First-principles data

## PbBi2HfO6 [R3]
mBJ results
hole conductivity effective mass (directional harmonic mean): 1.020 m_0

## YInS3 [Ama2]
r2SCAN+SOC results
valence-band spin splitting: 0.00 meV
SOC-induced conduction-band spin splitting: 3 meV

## fergusonite LaNbO4 [C2/c], F on O's site, site 8f at 0.15 0.29 0.66, in the growth that favours it most
r2SCAN with HSE06 band edges results
charge-state +1 formation energy (E_F at the VB maximum): -3.11 eV
charge-state 0 formation energy (E_F at the VB maximum): 1.07 eV
charge-state -1 formation energy (E_F at the VB maximum): 5.73 eV

## Pb3Ga10GeO20 [C2/m]
DFT (r2SCAN) results
elastic stiffness constant C44: 67.8 GPa
elastic stiffness constant C55: 53.5 GPa
elastic stiffness constant C66: 34.2 GPa
elastic stiffness constant C15: 2.6 GPa
elastic stiffness constant C25: 9.1 GPa
elastic stiffness constant C35: -10.9 GPa

## AgCuIn2Te4 [I-42m]
DFT (LDA) results
lowest q = 0 optical phonon frequency ν_opt (minus sign if imaginary): 35.02 1/cm

## amorphous Si–N (62 at.% Si and 38 at.% N, ρ = 2.305 g/cm³)
r2SCAN+rVV10 results
remark: a learned potential made the glass; this method failed its lab check; its conductivities tend to be low
k_AF (T = 300 K): 0.817 W/(m·K)
coefficient of thermal diffusivity at 300 K: 0.491 mm²/s

## trigonal BaMgNiF₆ (101̄2) surface [P3̄1c], top layer 4 F, then MgNi, from the bulk band edges
r2SCAN+U results
conduction band minimum below the vacuum level: 2.08 eV

## triclinic HfZrTiSSe₅ [P1]
HSE06+D3(BJ) results
energy of mixing ΔE_mix (reference states: Hf₂ZrSSe₅ and ZrTi₂SSe₅, both in space group Cm): 8.020 meV/atom